DFT results

vdW-DF-cx gives TlSe-type InGaTe2 a volume of the unit cell (16 atoms) of 470.1 Å³.
PET-MAD-S 1.6+D3(BJ) (machine-learned potential) predicts that InAl2Sb3 in I-4m2 has a volume of the unit cell of 368.9 Å³, a number of atoms in the cell of 12 and a volume per atom of 30.75 Å³.
r2SCAN+rVV10 predicts that NaAc3Se4 in Pm-3m has a volume of the unit cell (Z = 1) of 244.2 Å³.
r2SCAN+D3(BJ) predicts that barium thiosilicate in Ama2 has a volume of the unit cell of 784.0 Å³ and a number of atoms in the cell of 28.
DFT (PBEsol) predicts that HfSnO4 in Cm has a volume of the unit cell (Z = 4) of 342.3 Å³.
DFT (PBEsol) predicts that rock-salt TaC in Fm-3m has a volume of the unit cell of 87.53 Å³, a number of formula units Z of 4 and a volume per atom of 10.94 Å³.
r2SCAN+rVV10 predicts that copper manganite in P2/m has a volume of the unit cell of 85.75 Å³, a number of formula units Z of 1 and a volume per atom of 12.25 Å³.
DFT (PBEsol) gives FeAlSn in I4mm a volume of the unit cell of 91.37 Å³ and a number of formula units Z of 2.